With SevenNet-0 (machine-learned potential), we obtain for the vanadium selenide V₅Se₄ [I4/m] a conventional cell volume (Z = 2) of 287.8 Å³.
Calculations on intermetallic HoAu₃ [Pmmn] with r²SCAN yield a unit cell volume of 156.2 Å³ and a number of atoms in the cell of 8.
With r²SCAN, we obtain for Ba₂CrSbO₆ [P6₃/mmc] a unit-cell volume of 540.0 Å³, a number of formula units Z of 4 and a volume per atom of 13.50 Å³.
Calculations on Ca₅(BO₃)₃F [Cm] with revPBE yield a volume of the unit cell of 479.9 Å³, a number of atoms in the cell of 36 and a volume per atom of 13.33 Å³.
Calculations on Y2Zr2N3 [C2/m] with r²SCAN yield a unit-cell volume of 216.8 Å³ and a number of formula units Z of 2.
With r²SCAN+D3(BJ), we obtain for Ti2ZnSn [I4/mmm] a unit cell volume of 133.4 Å³, a number of formula units Z of 2 and a volume per atom of 16.67 Å³.
With r²SCAN, we obtain for CuSbTe [P1] a unit-cell volume of 163.7 Å³, a number of formula units Z of 2 and a volume per atom of 27.29 Å³.
With DFT-LDA, we obtain for intermetallic ZrAlPb₂ [Pmma] a cell volume (8 atoms) of 183.5 Å³ and a volume per atom of 22.94 Å³.